{"formula": "Sc4Ni2IrCu", "sg": "R-3m", "case": "(0001) surface, ending in half a plane of Cu over Sc", "xc": "r²SCAN", "surface energy [J/m²]": 1.49}
{"formula": "Na8GeAs4", "sg": "Fd-3m, cubic", "case": "H_i center, optimal growth conditions for forming the defect", "xc": "r²SCAN with HSE06 band edges", "remark": "further charges may be stable", "formation energy with Fermi level in mid gap [eV]": 0.86}
{"formula": "Ag2MgSnSe4", "sg": "I-4, tetragonal", "xc": "r²SCAN + spin-orbit coupling", "remark": "The undoped crystal's own electrons and holes change the coefficient by 10 μV/K or more up to 10¹⁹ per cm³ at 900 K, and the second set's often at heavier doping and lower temperature too. Those values hang on the gap, and on giving electrons and holes the same relaxation time. r2SCAN usually makes a gap too narrow. HSE06 gives these bands a gap of 1.27 eV", "undoped Seebeck coefficient (600 K) [μV/K]": -468, "undoped Seebeck coefficient (900 K) [μV/K]": -326}
{"formula": "Pr2SmN3", "sg": "P-3m1, trigonal", "xc": "HSE06", "remark": "4f levels left out", "theoretical band gap [eV]": 0.56}
{"formula": "LaYCo2", "sg": "Pmc2_1, orthorhombic", "xc": "r²SCAN", "nearest neighbours (Co–Co) [Å]": 2.24, "nearest neighbours (Y–Co) [Å]": 2.84, "nearest neighbours (La–Co) [Å]": 3.04}
{"formula": "NbV5Ru6", "sg": "Cmmm, orthorhombic", "xc": "r²SCAN", "states at the Fermi level per eV per atom of its element (Nb 4d)": 0.67, "states at the Fermi level per eV per atom of its element (V 3d)": 1.43, "states at the Fermi level per eV per atom of its element (Ru 4d)": 0.61}
{"formula": "rutile SnO2", "sg": "P42/mnm", "case": "In on Sn's site next to Zn on Sn's site", "xc": "HSE06", "remark": "the host may rearrange around In_Sn–Zn_Sn(0)", "binding energy (positive if they attract) (between neutral defects) [eV]": 1.35}
{"formula": "VPtTe4", "sg": "P-3m1, trigonal", "xc": "BEEF-vdW", "volume [Å³ per atom]": 27.4}
{"formula": "SrNb2O5", "sg": "P2/m, monoclinic", "xc": "r²SCAN+rVV10", "energy of formation [eV per atom]": -3.06}
{"formula": "NaTlCaS2", "sg": "C2/m, monoclinic", "xc": "PET-OMAD-S+D3(BJ) (machine-learned potential)", "remark": "without LO-TO splitting", "top optical phonon [cm⁻¹]": 259}
{"formula": "CaMg2In3", "sg": "P6_3/mmc, hexagonal", "xc": "r²SCAN", "remark": "metallic, and in good metals electrons carry most of the heat", "bulk over shear modulus": 3.71, "longitudinal sound speed [km/s]": 3.38, "transverse sound speed [km/s]": 1.51, "mean sound speed [km/s]": 1.70, "Debye temperature [K]": 173, "minimum lattice thermal conductivity [W/(m K)]": 0.41}
{"formula": "ScHf2N3", "sg": "P-3m1, trigonal", "xc": "PBEsol", "lowest optical phonon at the zone centre (negative if imaginary) [cm⁻¹]": 109.7, "resistivity from phonons at 300 K (in the basal plane) [μΩ cm]": 11.50, "resistivity from phonons at 300 K (along c) [μΩ cm]": 13.24, "electron-phonon coupling constant λ": 0.521, "electrons' mean free path at 300 K [nm]": 8.098}
{"formula": "RbTl2ScBr6", "sg": "R-3, rhombohedral", "xc": "r²SCAN+rVV10", "electrons per atom (filled shells, Rb 4p)": 6.0, "band centre from the valence band top (filled shells, Rb 4p) [eV]": -9.37, "electrons per atom (filled shells, Tl 6s)": 2.0, "band centre from the valence band top (filled shells, Tl 6s) [eV]": -3.32, "electrons per atom (filled shells, Tl 6p)": 0.8, "electrons per atom (filled shells, Sc 3d)": 1.5}
{"formula": "ordered zinc blende InGaAs2", "case": "chlorine interstitial migration, singly positive", "xc": "r²SCAN", "remark": "not checked against measurements", "migration barrier (within the (0 0 1) plane) [eV]": 1.19}
{"formula": "Sr3Au2Zn9", "sg": "Immm, orthorhombic", "xc": "r²SCAN", "interband ε2 (3 eV)": 8.5, "interband ε2 (5 eV)": 4.1}
{"formula": "TmPdAs", "sg": "Pnma, orthorhombic", "xc": "r²SCAN + spin-orbit coupling", "remark": "The undoped crystal's own electrons and holes change the coefficient by 10 μV/K or more up to 10¹⁹ per cm³ at 300 K, up to 10²⁰ at 600 K and up to 10²⁰ at 900 K, and the second set's often at heavier doping and lower temperature too. Those values, of which some even have their sign reversed, hang on the gap, and on giving electrons and holes the same relaxation time. r2SCAN usually makes a gap too narrow. In the DFT code and without spin-orbit coupling, HSE06 gives these bands no gap", "undoped conductivity over relaxation time (300 K) [×10¹⁸ per Ω m s]": 2.5, "undoped conductivity over relaxation time (600 K) [×10¹⁸ per Ω m s]": 7.2, "undoped conductivity over relaxation time (900 K) [×10¹⁸ per Ω m s]": 12}